crystal, symmetry, system, functional, result
Zr4AuZn, P4/mmm, -, DFT-r2SCAN, wavelength (dip in reflectance) 570 nm; reflectance (dip in reflectance) 55 %
Cs3CePa3Se8, "R-3m, rhombohedral", -, r2SCAN+rVV10, states at the Fermi level per eV per atom of its element (Ce 5d) 0.33; states at the Fermi level per eV per atom of its element (Ce 4f) 0.39; states at the Fermi level per eV per atom of its element (Pa 6d) 0.84; states at the Fermi level per eV per atom of its element (Pa 5f) 1.10; states at the Fermi level per eV per atom of its element (Se 4p) 0.063
LaPtSi, P213, -, DFT-r2SCAN, reflectance (450 nm) 49 %; reflectance (550 nm) 54 %; reflectance (633 nm) 55 %; reflectance (650 nm) 54 %
zirconium monotelluride, "P4/nmm, tetragonal", -2.4% equibiaxial strain in (001), rVV10, lowest optical phonon at the zone centre (negative if imaginary) 74.34 cm⁻¹